crystal; space group; theory; result
rhombohedral Cs2CeCu3F12; R-3m, rhombohedral; r2SCAN+U; "V_zz(Cs) -0.88 ×10²¹ V/m²; (V_xx − V_yy)/V_zz at the Cs site 0.32; Cs quadrupolar coupling constant C_Q (absolute value) 0.073 MHz; highest ν_NQR(Cs) 0.015 MHz; V_zz(Cu) -22.9 ×10²¹ V/m²; (V_xx − V_yy)/V_zz at the Cu site 0.13"
monoclinic Mn2VSe6; C2/m, monoclinic; r2SCAN+rVV10; "V_zz(Mn) 0.86 ×10²¹ V/m²; (V_xx − V_yy)/V_zz at the Mn site 0.71; Mn quadrupolar coupling constant C_Q (absolute value) 6.86 MHz; highest ν_NQR(Mn) 1.90 MHz; V_zz(V) -3.59 ×10²¹ V/m²; (V_xx − V_yy)/V_zz at the V site 0.52"
Rb3V2Cl9; P63/mmc; r2SCAN+U+rVV10; "V_zz(V) 7.33 ×10²¹ V/m²; (V_xx − V_yy)/V_zz at the V site 0.00; V quadrupolar coupling constant C_Q (absolute value) 9.22 MHz; highest ν_NQR(V) 1.98 MHz"
rhombohedral EuSiF6; R-3m, rhombohedral; DFT (r2SCAN); "V_zz(F) 11.8 ×10²¹ V/m²; (V_xx − V_yy)/V_zz at the F site 0.40"